DFT-r2SCAN run on B5N4P (I-4m2) finished: unit cell volume = 138.2 Å³, number of atoms in the cell = 20, volume per atom = 6.912 Å³
DFT-r2SCAN run on Lu2Mg3O6 (Fddd) finished: volume of the conventional unit cell = 1038 Å³, number of formula units Z = 8, volume per atom = 11.80 Å³
r²SCAN+U run on Cs2LiFe(AsO4)2 (Pc) finished: cell volume = 505.4 Å³, number of atoms in the cell = 28, volume per atom = 18.05 Å³
DFT-PBEsol run on Fe3Co4Sn (P4/mmm) finished: unit cell volume (Z = 1) = 95.25 Å³
DFT-HSE06 run on Li3VTe4 (P-43m) finished: cell volume V = 288.0 Å³, number of formula units Z = 1, volume per atom = 36.00 Å³
DFT-r2SCAN run on strontium zinc tantalate (P-3m1) finished: volume of the unit cell (15 atoms) = 194.1 Å³
vdW-DF3-opt2 run on anti-CdCl2-type dicesium oxide finished: conventional cell volume (hexagonal axes, 9 atoms) = 290.8 Å³, volume per atom = 32.31 Å³
DFT (LDA) run on MgCd2 (Fd-3m) finished: cell volume V = 491.6 Å³, number of atoms in the cell = 24, volume per atom = 20.48 Å³